[DFT (r2SCAN)] IrBO3 (R-3c): ρ = 9.05 g/cm^3, formation energy ΔEcp relative to the most competing phases = 102 meV per atom, cohesive energy = 5.96 eV/atom